{"formula": "Sc2HfSi2", "sg": "P4/mbm", "xc": "r2SCAN meta-GGA", "atomic volume [Å3/atom]": 18.9}
{"formula": "YbHgO2", "sg": "R-3m", "xc": "r2SCAN meta-GGA", "average Bader volume of Yb [Å3]": 12.6, "average Bader volume of Hg [Å3]": 26.1, "average Bader volume of O [Å3]": 14.4}